Q: What does DFT (PBEsol) give for cubic HfZr3O (Pm-3m, cubic)?
A: The compression modulus is 141 GPa.

Task: estimate the r2SCAN meta-GGA result for hexagonal La2PtIn3 (P63/mmc, hexagonal).
Answer: compression modulus 78 GPa

Task: estimate the r2SCAN+rVV10 result for monoclinic Y6CN2 (C2/m, monoclinic).
Answer: compression modulus 78 GPa

Q: What does r2SCAN+rVV10 give for orthorhombic Ca2MgBi2 (Cmc21, orthorhombic)?
A: The compression modulus is 33 GPa.

Task: estimate the r2SCAN meta-GGA result for D019 ZrNi3.
Answer: compression modulus 188 GPa

Task: estimate the r2SCAN meta-GGA result for tetragonal Pb5MnTi4O15 (P4, tetragonal).
Answer: compression modulus 74 GPa

Task: estimate the r2SCAN meta-GGA result for triclinic Ba7Ag(BO3)6 (P-1, triclinic).
Answer: compression modulus 61 GPa

Task: estimate the DFT (PBEsol) result for monoclinic Fe9Ge (C2/m, monoclinic).
Answer: compression modulus 188 GPa

Task: estimate the r2SCAN meta-GGA result for Mo4Rh5Zn (P4/mmm).
Answer: compression modulus 265 GPa

Task: estimate the r2SCAN meta-GGA result for ZrZnInAl (Pmmm).
Answer: compression modulus 104 GPa

Task: estimate the r2SCAN meta-GGA result for orthorhombic ScNiC2 (Amm2, orthorhombic).
Answer: compression modulus 183 GPa

Q: What does r2SCAN meta-GGA give for tetragonal UPd5Ag2 (I4/mmm, tetragonal)?
A: The compression modulus is 144 GPa.

Task: estimate the r2SCAN+rVV10 result for monoclinic Hg3(SO4)2(OH)2·H2O (C2/c, monoclinic).
Answer: compression modulus 50 GPa

Task: estimate the MACE-MPA-0 (machine-learned potential) result for tetragonal TiNb5Fe4Pd2 (I4/mmm, tetragonal).
Answer: compression modulus 176 GPa

Task: estimate the r2SCAN meta-GGA result for rhombohedral TiZn3Ga3 (R-3m, rhombohedral).
Answer: compression modulus 92 GPa

Task: estimate the r2SCAN+U result for La2Ni2O5 (C2/c).
Answer: compression modulus 136 GPa

Q: What does SevenNet-l3i5 (machine-learned potential) give for orthorhombic Ir2CuZn4 (Cmmm, orthorhombic)?
A: The compression modulus is 162 GPa.

Q: What does r2SCAN meta-GGA give for BaAg2In10 (Fmmm)?
A: The compression modulus is 43 GPa.

Q: What does r2SCAN+U give for BiWO4 (Pna21)?
A: The compression modulus is 99 GPa.

Task: estimate the PET-OMAD-S (machine-learned potential) result for CdHfZn4 (P6/mmm).
Answer: compression modulus 89 GPa

Task: estimate the r2SCAN meta-GGA result for beta-BaZn2As2 (I4/mmm).
Answer: compression modulus 55 GPa

Task: estimate the r2SCAN meta-GGA result for tetragonal TaCr3Pt12 (P4/mmm, tetragonal).
Answer: compression modulus 246 GPa

Task: estimate the r2SCAN meta-GGA result for rock-salt YN (Fm-3m).
Answer: compression modulus 170 GPa

Task: estimate the r2SCAN+U result for orthorhombic NaCa2GdFe4Ti8O24 (Pmm2, orthorhombic).
Answer: compression modulus 191 GPa